Simulation summary

CuAu-ordered GaInSb₂ | r²SCAN | ΔH_mix relative to GaSb (F4̄3m) and InSb (F4̄3m) 18.51 meV per atom